Computed values

We ran r2SCAN on Rb3Br2Cl in Cmcm and found that its reciprocal of the direction-averaged inverse hole effective mass is 1.820 m0.